Simulation summary

r2SCAN+rVV10 run on Cs2SiIBr5 [#107] finished: unit cell volume (Z = 2) = 618.1 Å³
PET-MAD-S 1.6+D3(BJ) (machine-learned potential) run on sellaite (magnesium fluoride) finished: volume of the unit cell = 64.16 Å³, number of atoms in the cell = 6, volume per atom = 10.69 Å³
PET-OMAD-S (machine-learned potential) run on CsRbCa2AsSb [P4mm] finished: unit cell volume (6 atoms) = 226.5 Å³
optB86b-vdW run on ZrTaW [Imma] finished: unit-cell volume (Z = 4) = 230.0 Å³